BLYP predicts that TiGeO₄ (Cmmm, No. 65) has a volume of the conventional unit cell (Z = 2) of 128.5 Å³ and a volume per atom of 10.71 Å³.
PBEsol predicts that alpha-magnesium dihydride has a volume of the conventional unit cell of 60.27 Å³ and a number of atoms in the cell of 6.
HSE06 predicts that In3BiTe4 (I4/mmm) has a volume of the conventional unit cell of 500.3 Å³ and a number of atoms in the cell of 16.
PBE+D3(BJ) gives lanthanum sesquioxide (P3̄m1, No. 164) a volume of the conventional unit cell of 81.79 Å³ and a number of formula units Z of 1.